First-principles data

r²SCAN with HSE06 band edges gives C on the N site (C_N) in Ba3ZnON2 in P4/mmm a zero-phonon energy for hole capture at a centre of charge -1 of 0.82 eV, a relaxation energy for hole capture in charge state -1 of 0.43 eV, an avg. phonon energy (h⁺ capture at q = -1) of 45 meV, a lower bound on the electron–phonon coupling strength (Huang–Rhys S) for hole capture at defect charge -1 of 9.5 and an emission maximum assuming radiative hole capture by a center of charge -1 of 0.39 eV.